Task: estimate the r2SCAN result for the (111) surface plane of cubic Cu1 Li1 Ni1 Si1 (F-43m) (no spin).
Answer: surface energy 1.21 J/m²

Q: What does WC give for the (100) surface plane of monoclinic Hf1 Se2 Sn1 Te2 (C2/m) (12.4 Å film)?
A: The surface energy is 0.08 J/m².

Task: estimate the SG4 result for the (100) surface plane of tetragonal Ca1 Cu4 Mg2 (I4/mmm) (9.9 Å film) (remark: doubtful: it includes the strain energy of another functional's geometry).
Answer: surface energy 1.31 J/m²

Q: What does HSE06 give for the (010) surface plane of monoclinic Br1 Na1 O2 S1 (P2_1/m) (8.2 Å film) (remark: doubtful: it includes the strain energy of another functional's geometry)?
A: The surface energy is 0.10 J/m².

Q: What does r2SCAN+rVV10 give for the (102) surface plane of chalcopyrite-type ZnSnP2?
A: The surface energy is 1.01 J/m².

Task: estimate the r2SCAN result for the (010) surface of NbRh2 (Cmmm) (ending in Rh over Nb).
Answer: surface energy 2.69 J/m²

Task: estimate the HSE06 result for the (001) surface plane of tetragonal Au4 Cu4 Ge1 (I4/mmm) (3.8 Å film) (remark: doubtful: it includes the strain energy of another functional's geometry).
Answer: surface energy 1.09 J/m²

Q: What does HSE06 give for the (10-10) surface of LaRuIn (P-62m) (19.3 Å film) (remark: doubtful: it includes the strain energy of another functional's geometry)?
A: The surface energy is 0.90 J/m².

Q: What does r2SCAN give for the (001) surface of ZnMoO4 (P2/c) (ending in O over O and ZnMo)?
A: The surface energy is 0.77 J/m².

Q: What does r2SCAN give for the (310) surface plane of tetragonal Ag4 In2 Mg13 Pb1 Te20 (I-4) (remark: may be polar)?
A: The surface energy is 0.37 J/m².

Q: What does r2SCAN+rVV10 give for the (101) surface plane of triclinic C16H20CoN14S2 (P-1) (S-terminated, with H, a half layer of H4N2, 2 C, C2HN and H beneath)?
A: The surface energy is 0.16 J/m².

Q: What does r2SCAN give for the (001) surface plane of tetragonal Al6 Ni3 Ru2 (I4/mmm) (no spin)?
A: The surface energy is 1.47 J/m².

Task: estimate the PET-MAD-S 1.6 (machine-learned potential) result for the (010) surface plane of orthorhombic In2 Te1 (Cmcm) (6.5 Å film).
Answer: surface energy 0.32 J/m²

Q: What does r2SCAN+rVV10 give for the (121) surface of YAlSeS2 (Pnma)?
A: The surface energy is 0.69 J/m².